First-principles data

Ba₄FeTaO₈ [Cmmm], double counting: following, bands: pbesol, kelvin: 600 / PBEsol+DMFT at 600 K, paramagnetic / paramagnetic bandgap Eg calculated with DMFT: 2.69 eV / largest dynamically screened local magnetic moment along a single axis in the paramagnetic phase (DMFT): 4.72 μB / largest DMFT instantaneous local moment m_inst along the spin quantisation axis: 4.74 μB